PET-MAD-S 1.6+D3(BJ) (machine-learned potential) run on cinnabar-phase CdTe finished: unit cell volume (Z = 3) = 184.3 Å³, volume per atom = 30.71 Å³
LDA run on Cr3Ni (Pm-3n) finished: unit cell volume = 85.35 Å³, number of formula units Z = 2
SCAN run on SrRhGa3 (I4mm) finished: unit cell volume (10 atoms) = 200.6 Å³
r2SCAN run on Y2Co2H7 (C2/m) finished: unit-cell volume (Z = 2) = 191.6 Å³
PBE run on PtCdIn (P4/nmm) finished: unit cell volume (6 atoms) = 135.7 Å³
vdW-DF3-opt2 run on GaSiSbTe (P-6m2) finished: unit cell volume = 235.8 Å³, number of atoms in the cell = 8, volume per atom = 29.48 Å³
r2SCAN run on Na2Cu2ZrS4 (C2/m) finished: unit cell volume = 333.0 Å³, number of formula units Z = 2
PBEsol run on Cd2ZnF6 (P-3m1) finished: conventional cell volume = 109.6 Å³, number of atoms in the cell = 9
r2SCAN run on Nb2Co3Ga (P63/mmc) finished: volume of the conventional unit cell = 164.6 Å³, number of atoms in the cell = 12
PET-MAD-S 1.6 (machine-learned potential) run on Y4AgAl3 (P4/mmm) finished: volume of the unit cell (8 atoms) = 188.8 Å³
r2SCAN+U run on Ce4CmO9 (Imm2) finished: cell volume V (28 atoms) = 414.4 Å³
HSEsol run on Na2GaIO6 (P2_1/c) finished: unit cell volume (20 atoms) = 207.4 Å³
HSE06 run on elpasolite Cs2NaScCl6 finished: unit cell volume (40 atoms) = 1189 Å³
r2SCAN run on CdAs2 (I4_122) finished: unit cell volume (Z = 4) = 305.1 Å³
SevenNet-l3i5+D3(BJ) (machine-learned potential) run on Y3Ga2AlN6 (Cm) finished: cell volume = 342.8 Å³, number of atoms in the cell = 24
r2SCAN run on Na3NO4 (Cm) finished: conventional cell volume = 185.6 Å³, number of atoms in the cell = 16